Simulation summary

Formula; Symmetry; Case; Method; Remark; Result; experiment
IrFe3P8; P2/m, No. 10; -; DFT-r2SCAN; -; "worst-axis resistivity scaling figure of merit ρ0 × λ 188 ×10⁻¹⁶ Ω m²; spin polarization of the current 80 %"; -
Na2S·5H2O; Cmcm, No. 63; -; r2SCAN+rVV10; -; "principal component of the electric field gradient at the sulfur site -1.79 ×10²¹ V/m²; S-site field-gradient asymmetry parameter 0.01; magnitude of e²qQ/h at the S site 3.00 MHz; highest S NQR frequency 1.50 MHz"; -
Rh3Zr3Mg2; P63/mcm, No. 193; -; DFT-r2SCAN; -; "Zr 4d orbital occupancy per atom 3.0; barycentre of the filled part of the Zr 4d band referenced to the Fermi energy -2.27 eV; Rh 4d orbital occupancy per atom 8.5; barycentre of the filled part of the Rh 4d band referenced to the Fermi energy -2.82 eV"; -
CuRbCl4; C2/c, No. 15; -; r2SCAN+rVV10; -; "electron density-of-states effective mass 7.6 m0; conduction band effective density of states Nc at 300 K 5.3e+20 per cm³; energy distance from the lowest conduction band to the next 0.05 eV; hole effective mass mp* 9.2 m0; hole density-of-states effective mass 11 m0; VB effective density of states at 300 K 9.3e+20 per cm³"; -
vanadium(V) oxide; C2/m, No. 12; -; r2SCAN+rVV10; -; "dω_max/dP -10.1 cm-1/GPa; Grueneisen coefficient of the highest-lying vibrational mode -0.47; γ_min for phonon modes with ω ≥ 50 cm-1 -0.47; volumetric elastic modulus 48 GPa"; V2O5 (Pmmn): bulk modulus = 50 GPa
K2Ca6Si4O15; P2/c; N on O's site, site 2e at 0 0.26 0.25; DFT-HSE06; -; "(0/-1) defect level above the top of the valence band 2.13 eV; (0/-1) defect level below the bottom of the conduction band 4.52 eV"; -
C2F6O3; P-1, No. 2; -; r2SCAN+D3(BJ); -; distance from O to its farthest first-shell neighbor 1.430 Å; -
PtRhCo2; P4/mmm, No. 123; (001) surface, RhPt termination above 2 Co; DFT-r2SCAN; -; work function Φ 5.07 eV; -
NpUCsO6; Imma, No. 74; -; DFT-r2SCAN; -; "energy above the convex hull 22 meV per atom; atomisation energy per atom 6.19 eV per atom; density ρ 6.72 g/cm³; energy of formation including the spin-orbit interaction -3.163 eV per atom"; -
Y5Zn4Ga; P4/mmm; -; DFT-r2SCAN; metallic, and in good metals electrons carry most of the heat; "Pugh's ratio B/G 1.64; longitudinal wave speed cL 4.62 km s⁻¹; sound velocity vT (shear mode) 2.68 km s⁻¹; average sound speed v_avg 2.97 km s⁻¹; Debye temperature 313 K; minimal lattice thermal conductivity (k_min) 0.69 W m⁻¹ K⁻¹"; -
PdSnF6; R-3; -; DFT-r2SCAN; the magnetic order is undecided; "maximum magnetic moment on an individual atom 1.47 μ_B; net magnetization 0.21 T; energy of the lowest non-ferromagnetic order relative to the ferromagnetic state -3 meV per magnetic atom"; -
Zn3La5; I4/mcm, No. 140; -; DFT-r2SCAN; -; calculated energy gap 0.00 eV; -
ZrHfAs2S2; Imm2, No. 44; -; DFT-r2SCAN; -; "44 component of the elastic stiffness tensor in Voigt notation 60.8 GPa; 55 component of the elastic stiffness tensor in Voigt notation 86.1 GPa; 66 component of the elastic stiffness tensor in Voigt notation 54.9 GPa"; -
hexagonal antiperovskite Ba3SbN; -; -; r2SCAN+rVV10; -; "barium phonon band centre 82 cm^-1; antimony phonon band centre 74 cm^-1; nitrogen phonon band centre 306 cm^-1"; -
zinc sulphide; P63/mmc, No. 194; -; DFT-HSE06; -; "energy at which optical absorption first reaches 10 per micrometre 4.195 eV; reflectivity at 589 nm 14.34 %; n(589 nm) 2.219; imaginary part of the refractive index at 589 nm 0.000; n(193 nm) 2.577; imaginary part of the refractive index at 193 nm 1.382"; ZnS (phase not stated): refractive index = 2.4 (approximate)
Ga2Zn2AgCu2; C2/m, No. 12; -; DFT-r2SCAN; -; "unscreened plasma energy of the conduction electrons 7.85 eV; smallest eigenvalue of the unscreened plasma frequency tensor 5.88 eV; lowest volume plasmon energy Ep 12.18 eV; quasi-static Q_LSPR (−ε1/ε2) at 633 nm 1.1; solar-weighted absorptance of an optically thick sample 21 %; luminous transmittance T_lum for a 10 nm thin film 21 %"; -